Computed values

r2SCAN + SOC run on triclinic RuP3 (space group P-1, triclinic) (remark: The undoped crystal's own electrons and holes change the coefficient by 10 μV/K or more up to 10¹⁸ per cm³ at 900 K, and the second set's often at heavier doping and lower temperature too. Those values hang on the gap, and on giving electrons and holes the same relaxation time. r2SCAN usually makes a gap too narrow. HSE06 gives these bands a gap of 1.91 eV) finished: undoped conductivity σ divided by scattering time τ at 600 K = 0.00011 ×10¹⁸ per Ω m s, undoped conductivity σ divided by scattering time τ at 900 K = 0.0082 ×10¹⁸ per Ω m s
r2SCAN + SOC run on BaCu2SiS4 (space group I222) finished: undoped conductivity σ divided by scattering time τ at 900 K = 0.00080 ×10¹⁸ per Ω m s
r2SCAN + SOC run on monoclinic FePSe (space group P21/c, monoclinic) (remark: The undoped crystal's own electrons and holes change the coefficient by 10 μV/K or more up to 10¹⁸ per cm³ at 300 K, up to 10²⁰ at 600 K and up to 10²⁰ at 900 K, and the second set's often at heavier doping and lower temperature too. Those values, of which some even have their sign reversed, hang on the gap, and on giving electrons and holes the same relaxation time. r2SCAN usually makes a gap too narrow. HSE06 gives these bands a gap of 0.94 eV) finished: undoped conductivity σ divided by scattering time τ at 300 K = 0.0083 ×10¹⁸ per Ω m s, undoped conductivity σ divided by scattering time τ at 600 K = 0.35 ×10¹⁸ per Ω m s, undoped conductivity σ divided by scattering time τ at 900 K = 1.6 ×10¹⁸ per Ω m s
HSE06 + SOC run on tetragonal SrSi2 finished: ratio of a-axis electrical conductivity to relaxation time at 300 K without doping = 370 ×10¹⁸ per Ω m s, ratio of a-axis electrical conductivity to relaxation time at 600 K without doping = 370 ×10¹⁸ per Ω m s, ratio of a-axis electrical conductivity to relaxation time at 900 K without doping = 380 ×10¹⁸ per Ω m s, relaxation-time-normalized electrical conductivity of the undoped crystal parallel to the c axis at 300 K = 170 ×10¹⁸ per Ω m s, relaxation-time-normalized electrical conductivity of the undoped crystal parallel to the c axis at 600 K = 170 ×10¹⁸ per Ω m s, relaxation-time-normalized electrical conductivity of the undoped crystal parallel to the c axis at 900 K = 170 ×10¹⁸ per Ω m s